First-principles data

Task: estimate the GFN1-xTB (tight binding) result for trigonal WNb2S4Se2 (P3m1) (remark: doubtful: it relaxed to a cell whose proportions differ from the given one's by over 8%).
Answer: volume 17 A^3/atom

Q: What does DFT (r2SCAN) give for orthorhombic Sr3Zn6Sn5 (Pmmn)?
A: The volume is 24 A^3/atom.

Q: What does r2SCAN+rVV10 give for monoclinic PdH2Br6 (C2/c)?
A: The volume is 28 A^3/atom.

Task: estimate the revTPSS result for orthorhombic ordered W0.75Mo0.25C (Cmm2).
Answer: volume 10 A^3/atom

Task: estimate the r2SCAN+rVV10 result for orthorhombic La3AlTe6 (Cmc21).
Answer: volume 36 A^3/atom

Task: estimate the DFT (r2SCAN) result for monoclinic LiNb10O18 (P21/c).
Answer: volume 12 A^3/atom

Task: estimate the DFT (r2SCAN) result for tetragonal Sr5Au2Sn (I4/mcm).
Answer: volume 35 A^3/atom

Task: estimate the r2SCAN+rVV10 result for Y6Bi3SbTe2 (C2/m).
Answer: volume 30 A^3/atom